B2SbAs in R3m by r²SCAN -> volume of the unit cell (hexagonal axes, 24 atoms) 382.8 Å³
lakargiite (ZrCaO₃) by r²SCAN0 -> volume of the conventional unit cell (Z = 4) 254.6 Å³
In₂Au in I4/mcm, #140 by SG4 -> cell volume V 258.4 Å³, number of atoms in the cell 12
Cd2AlGa3Se8 in C2 by GGA-PBEsol -> cell volume V 707.5 Å³, number of formula units Z 2, volume per atom 25.27 Å³
Pb₂LuAsO₆ in P4/mmm, #123 by r²SCAN -> unit cell volume 135.1 Å³, number of formula units Z 1
WNbCuO₆ in R3, #146 by HSE06 -> unit cell volume (hexagonal axes) 324.5 Å³, number of atoms in the cell 27
IrMnYGe₂ in F222, #22 by PET-OMat-S (machine-learned potential) -> volume of the conventional unit cell 351.7 Å³, number of atoms in the cell 20
9R-BaGeO₃ in R3̄m, #166 by MACE-MPA-0 (machine-learned potential) -> cell volume V (hexagonal axes) 615.4 Å³, number of formula units Z 9
NbTa₂CN₂ in Ama2, #40 by SevenNet-l3i5 (machine-learned potential) -> unit cell volume (Z = 4) 282.9 Å³
Cu₂MgSiS₂Se₂ in C2, #5 by GGA-PBEsol -> unit cell volume 317.9 Å³, number of atoms in the cell 16
LiIrTe2 in P63/mmc by vdW-DF3-opt2 -> unit-cell volume (8 atoms) 195.5 Å³
Mg₄PbSe₂Te₃ in I4̄m2, #119 by GGA-PBEsol -> unit-cell volume 648.3 Å³, number of atoms in the cell 20
Ga3Al2P4Sb in R3m by GGA-PBEsol -> volume of the conventional unit cell (hexagonal axes) 653.3 Å³, number of formula units Z 3
L12 Cu₃Au by MS-B86bl -> cell volume V (Z = 1) 51.58 Å³
BiTeI in P3m1, #156 by r²SCAN+D3(BJ) -> volume of the unit cell (3 atoms) 115.7 Å³
Pt₃PdY₆La₄ in P1, #1 by GGA-PBEsol -> cell volume V (Z = 1) 378.7 Å³
HgS in P42/mnm by HISS -> volume of the conventional unit cell (Z = 4) 213.4 Å³
Cu2Hg2Sc2TeS5 in P1 by HISS -> volume of the unit cell 286.8 Å³, number of formula units Z 1
BaSr in Cmmm by r²SCAN -> unit cell volume 246.8 Å³, number of atoms in the cell 4
strontianite (SrCO₃) in Pnma, #62 by r²SCAN -> unit cell volume 258.4 Å³, number of formula units Z 4
Si₄Ge₃C in P4̄3m, #215 by GGA-PBEsol -> unit cell volume 144.7 Å³, number of atoms in the cell 8
tetragonal BaO₂ in I4/mmm, #139 by r²SCAN+rVV10 -> unit cell volume (Z = 2) 97.92 Å³, volume per atom 16.32 Å³
Zn₃Be₃SSe₅ in P3m1, #156 by GGA-PBEsol -> unit cell volume 229.7 Å³, number of atoms in the cell 12
CuAu₃ in I4/mmm, #139 by EAM (force field) -> volume of the conventional unit cell 122.5 Å³, number of atoms in the cell 8